Simulation summary

orthorhombic KH₂PO₄ [Fdd2], temperature: 300 K | r²SCAN | grain-interior phonon thermal conductivity parallel to a at 100 nm grain size 1.8 W/(m K) | κ_L along c in a single 100 nm grain 1.2 W/(m K)
monoclinic BeSiAsP [Cc], temperature: 600 K | r²SCAN | grain-interior phonon thermal conductivity parallel to a at 100 nm grain size 12 W/(m K) | κ_L ∥ b (within one 100 nm grain) 12 W/(m K) | κ_L along c in a single 100 nm grain 13 W/(m K)